Computed values

With r2SCAN+rVV10, we obtain for NaCuSnCl6 (P-31c) a hull distance of 25 meV per atom, a cohesive energy Ec of 3.13 eV per atom, a theoretical density of 3.29 g/cm³ and an E_form (SOC) of -1.282 eV per atom.
Calculations on CaTi(BO3)2 (R-3) with r²SCAN yield a hull distance of 7 meV per atom, a cohesive energy Ec of 6.66 eV per atom and a theoretical density of 3.27 g/cm³.
Calculations on TlCuScF6 (C2) with r²SCAN yield a hull distance of 56 meV per atom, a cohesive energy Ec of 4.60 eV per atom, a theoretical density of 4.59 g/cm³ and an E_form (SOC) of -2.879 eV per atom.
With r2SCAN+rVV10, we obtain for C15H15Br2NO4 (P-1) a hull distance of 241 meV per atom, a cohesive energy Ec of 4.84 eV per atom and a theoretical density of 1.82 g/cm³.
Calculations on Fr2LiLaBr6 (Fm-3m) with r2SCAN+rVV10 yield a hull distance of 0.0 meV per atom, a theoretical density of 5.01 g/cm³ and an E_form (SOC) of -2.090 eV per atom.
With r2SCAN+rVV10, we obtain for brucite (Mg(OH)2) a hull distance of 0.0 meV per atom, a cohesive energy Ec of 4.35 eV per atom and a theoretical density of 2.47 g/cm³. As measured, Mg(OH)2 (P-3m1) has a cohesive energy of 2007 kJ/mol (standard enthalpy of atomization) and a density of 2.4 g/cm³ (brucite).
With r²SCAN, we obtain for orthorhombic LaInO3 (Pnma) a hull distance of 0.0 meV per atom, a cohesive energy Ec of 5.77 eV per atom and a theoretical density of 7.12 g/cm³.
Calculations on Cu2Sc2O5 (Pna21) with r²SCAN yield a hull distance of 40 meV per atom, a cohesive energy Ec of 5.78 eV per atom and a theoretical density of 4.89 g/cm³.